Simulation summary

Formula  Symmetry  Functional  Remark  Result
rock-salt indium nitride  -  rev-vdW-DF2  -  unit cell volume 102.7 Å³; number of formula units Z 4
PSi2Zr6  P-62m, No. 189  PET-MAD-S 1.6 (machine-learned potential)  -  cell volume (Z = 1) 175.7 Å³
Cl9Fe2Na7O2  Immm, No. 71  r2SCAN+U+rVV10  -  unit cell volume (Z = 2) 781.6 Å³
SrAl3  P63/mmc  r2SCAN meta-GGA  -  unit cell volume (Z = 2) 194.4 Å³; volume per atom 24.30 Å³
LiCd2InSe2S2  Pmc21  r2SCAN+rVV10  -  volume of the conventional unit cell (Z = 2) 406.2 Å³; volume per atom 25.39 Å³
LuPtHg  P63/mmc  r2SCAN meta-GGA  -  conventional cell volume (6 atoms) 123.5 Å³; volume per atom 20.58 Å³
thallium gallium telluride  R-3m, No. 166  GGA-PBEsol  -  unit cell volume (hexagonal axes) 336.3 Å³; number of atoms in the cell 12
LiAg3TiSe4  P-43m  GGA-PBEsol  -  unit cell volume (Z = 1) 219.8 Å³
palladium selenite  P21/m, No. 11  vdW-DF3-opt2  -  cell volume (Z = 2) 150.3 Å³
Co6CuTi5  Immm, No. 71  EAM (force field)  doubtful: it relaxed to a cell whose proportions differ from the given one's by over 8%  volume of the conventional unit cell (Z = 2) 329.5 Å³; volume per atom 13.73 Å³
Cd3S2Se  C2/c, No. 15  GGA-PBEsol  -  unit cell volume 496.4 Å³; number of atoms in the cell 24; volume per atom 20.68 Å³
Ge2O8SiSn  P-1, No. 2  r2SCAN meta-GGA  -  conventional cell volume 115.1 Å³; number of formula units Z 1; volume per atom 9.588 Å³